Mn1 N4 Nb2 Sr1 [Cmcm, no. 63]
functional: r2SCAN
net magnetic moment: 0.0 μB per atom

Ba4PdSb2 [I-42d]
functional: r2SCAN+rVV10
net magnetic moment: 0.0 μB per atom

Ca2VO3 [P-3m1]
functional: HSE06
net magnetic moment: 0.0 μB per atom

Au1 In1 Sn2 Te8 Zn2 [P-4, no. 81]
functional: r2SCAN
net magnetic moment: 0.0 μB per atom